DFT results

compound & symmetry & case & method & D(EF) [states/eV per atom] \\
\hline
Hf3Zr2N5 & C2/m & -2.4% uniaxial strain along [001], other dimensions held & optB88-vdW & 0.290 \\